DFT results

rhombohedral H4TeY2 in R-3m, No. 166 by vdW-DF-cx → volume of the unit cell (hexagonal axes) 281.9 Å³, number of formula units Z 3
rhombohedral Ga12La3O48SbSc7Y9 in R3, No. 146 by r2SCAN → volume of the conventional unit cell (hexagonal axes, 240 atoms) 3014 Å³
hexagonal BaPdSb in P63/mmc, No. 194 by r2SCAN+rVV10 → cell volume (Z = 2) 178.1 Å³
monoclinic ordered In0.25Al0.5Ga0.25Sb0.75As0.25 in Pm, No. 6 by SevenNet-l3i5 (machine-learned potential) → unit-cell volume (8 atoms) 240.1 Å³
rhombohedral Pb2SSe in R-3m, No. 166 by PBE → conventional cell volume (hexagonal axes) 341.1 Å³, number of formula units Z 3
orthorhombic NaS2Tl in Pna21, No. 33 by r2SCANh → unit cell volume 449.8 Å³, number of atoms in the cell 16
monoclinic Cl2GdI in P21/m, No. 11 by r2SCAN → cell volume V (Z = 2) 240.9 Å³, volume per atom 30.11 Å³
tetragonal GeIrLa in I41md, No. 109 by revTPSS → cell volume (Z = 4) 267.1 Å³
trigonal Pb2S3SeZn2 in P3m1, No. 156 by PBEsol → unit-cell volume 210.0 Å³, number of formula units Z 1
triclinic CaMo6Na2Se8 in P1, No. 1 by r2SCAN → cell volume 374.3 Å³, number of atoms in the cell 17
hexagonal lead(II) telluride in P63/mmc, No. 194 by PBE → unit cell volume 143.1 Å³, number of formula units Z 2
trigonal CHfPTi in P3m1, No. 156 by r2SCAN → unit-cell volume 55.92 Å³, number of formula units Z 1, volume per atom 13.98 Å³